First-principles data

formula  symmetry  theory  result
HgAsP  R3m  r2SCAN+rVV10 and r2SCAN  largest piezoelectric energy harvesting (PEH) figure of merit 0.24 GPa
EuRu(PO₄)₂  C2/m, No. 12  r2SCAN meta-GGA  plasma frequency ωp 0.51 eV; rms electron group velocity at EF 0.38 ×10⁵ m/s; ρλ 101 ×10⁻¹⁶ Ω m²; ħω_p,min 0.01 eV; ħω_p (max) 0.64 eV; ρ × λ (best axis) 60.1 ×10⁻¹⁶ Ω m²